First-principles data

[r²SCAN with HSE06 band edges] crystalline Ti3MoC4 on amorphous HfO2 (remark: a learned potential made the glass; doubtful): Schottky barrier to the valence band = 3.656 eV
[DFT (r2SCAN)] ordered Ba0.5Ca0.5AuP [P-3m1]: formation energy = -1.0 eV per atom
[mBEEF] Pb2Sn2TeSSe2 [Pm] (remark: doubtful: it includes the strain energy of another functional's geometry): ΔE_mix vs. P21/m PbSnSSe and P21/m PbSnTeSe = 7.142 meV per atom
[hybrid DFT (HSE06)] rutile germanium oxide, vacancy-Sb pair (V_Ge–Sb_Ge) (remark: v_Ge(-4) may not be converged; v_Ge can rearrange into a lower defect): pairing energy (Fermi energy at the conduction band edge, positive means attraction) = 1.85 eV
[DFT (r2SCAN)] Sc6SbP2S3 [C2/m]: Fermi-level DOS projected onto Sc 3d orbitals (per eV per Sc atom) = 0.63, Fermi-level DOS projected onto Sb 5s orbitals (per eV per Sb atom) = 0.004, Fermi-level DOS projected onto Sb 5p orbitals (per eV per Sb atom) = 0.13, Fermi-level DOS projected onto P 3p orbitals (per eV per P atom) = 0.048, Fermi-level DOS projected onto S 3p orbitals (per eV per S atom) = 0.058
[DFT (r2SCAN)] potassium uranate [Pbam]: n-type DOS effective mass = 18 m₀, Nc at 300 K = 1.9e+21 cm⁻³, E_CB2 − E_CB1 = 0.00 eV, hole eff. mass = 6.0 m₀, mh* (DOS) = 5.6 m₀, valence-band effective DOS at 300 K = 3.3e+20 cm⁻³
[DFT (r2SCAN)] Zr3MoN6 [Cmc21]: cell volume per atom = 12 Å3/atom
[r²SCAN+D3(BJ)] C8H6N2O2S4 [P-1], at 1.5 GPa: theoretical minimum direct band gap = 1.168 eV
[r²SCAN+rVV10] MgTe2O5(110)/Ba2ZrO4(110) stack: W_sep = 1.12 J/m², smallest cross-interface atomic separation = 2.03 Å, interface dipole potential = 1.25 eV
[DFT (r2SCAN)] Ag2CuSnTe4 [I-42m]: theoretical band-gap energy = 0.0 eV
[r²SCAN+rVV10] amorphous titanium aluminum hafnium oxide (Al/(Ti+Al+Hf) = 0.3, Hf/(Ti+Al+Hf) = 0.2) (remark: a learned potential made the glass; this method failed its lab check; its conductivities tend to be low): thermal conductivity (Allen-Feldman, 100 K) = 0.450 W/m-K, thermal conductivity (Allen-Feldman, 150 K) = 0.686 W/m-K, thermal conductivity (Allen-Feldman, 200 K) = 0.868 W/m-K, thermal conductivity (Allen-Feldman, 250 K) = 1.00 W/m-K, thermal conductivity (Allen-Feldman, 400 K) = 1.23 W/m-K, thermal conductivity (Allen-Feldman, 500 K) = 1.30 W/m-K
[DFT (r2SCAN)] CaZn10Ga2 [Fmmm]: cell volume per atom = 16 Å3/atom